Calculated properties

Within r²SCAN, PtMg<sub>2</sub>Si<sub>2</sub> (#12) is found to have a lowest E<sub>f</sub> (antisite pair) of 0.75 eV.